Computed values

| Compound | Symmetry | System | Method | Remark | Result |
|---|---|---|---|---|---|
| CePm2PN5 | I4/mcm | - | r2SCAN | - | shortest P–N distance 1.64 angstrom; shortest Pm–N distance 2.42 angstrom; shortest Ce–N distance 2.66 angstrom |
| 1T-PdSe2 | - | - | PBEsol+DMFT | - | largest long-lived d-shell local moment in the paramagnetic state 0.029 Bohr magnetons; largest instantaneous d-shell magnetic moment 0.960 Bohr magnetons; mass enhancement factor 1.036 |
| ordered Sr0.25Ca0.75Ag | P4/mmm | - | r2SCAN | metallic, and in good metals electrons carry most of the heat | ratio of bulk to shear moduli (K/G) 2.42; longitudinal sound velocity vL 3.38 km s⁻¹; transverse sound velocity 1.75 km s⁻¹; average elastic wave velocity vm 1.96 km s⁻¹; T_Debye 196 K; κph,min 0.43 W/(m K) |
| Rb2AuH5 | I4mm | +3.6% biaxial strain in the (001) plane | HISS+SOC | without LO-TO splitting | highest phonon wavenumber at q = 0 (without LO–TO splitting) 2147 cm-1 |
| Ti2Ru2Si | P-3m1 | - | r2SCAN | - | E_f -0.8 eV/atom |
| ordered Sr0.5Ca0.5O | I4_1/amd | Li_{Ca} defect | r2SCAN with HSE06 band edges | - | ZPL of the conduction-band-to-defect transition (initial charge state 0) 4.15 eV; Franck-Condon shift dFC for capture of an electron by a center of charge 0 0.86 eV; average phonon energy for electron capture in charge state 0 45 meV; lower bound on the HR factor for electron capture at charge 0 19.0; classical barrier for electron capture by multiphonon emission at a center of charge 0 3.15 eV; vertical emission energy for radiative electron capture by the 0 state 3.29 eV |
| CaIn3Sn | Cmcm | - | r2SCAN | - | 5p-projected electron count per Sn site in the occupied bands 3.0; centre of gravity of the occupied Sn 5p states with respect to the Fermi energy -2.55 eV |
| Ca5InGa2 | I4/mcm | - | r2SCAN | - | (ρλ)_max (worst transport axis) 36.5 ×10⁻¹⁶ Ω m² |
| amorphous MgAl2O4 | - | F on O's site | HSE06 | this method failed its lab check; a learned potential made the glass | std. dev. of the 0/-1 charge transition level (above VBM, over sites) 0.22 eV |
| Li3YTe3 | R-3 | - | r2SCAN+SOC | - | spin-orbit-induced spin splitting in the valence band 0.00 meV; VB spin-splitting coefficient α 0.00 eV Å; SOC-induced conduction-band spin splitting 0.00 meV; linear spin-splitting coefficient of the conduction band 0.00 eV Å |
| Zr2SnS2Se4 | P3m1 | - | rVV10 | - | frequency of the lowest Γ-point optical mode (negative values denote imaginary frequencies) 21.37 cm-1 |
| InTeS | P2_1/c | start: HSE06 | GW (G₀W₀@HSE06) | - | calculated energy band gap 0.8 eV |